Calculated properties

r2SCAN gives CdPb3Te4 in Pmmm a lowest optical phonon at the zone centre (negative if imaginary) of -42.78 cm⁻¹.